DFT results

r2SCAN+rVV10 run on B1 calcium monotelluride finished: Debye sound velocity = 2.75 km/s, maximum speed of sound in any direction = 4.71 km/s, minimum sound velocity over all directions = 2.19 km/s, polycrystalline acoustic impedance = 18.5 MRayl, minimum lattice thermal conductivity at 300 K (Cahill model) = 0.49 W/mK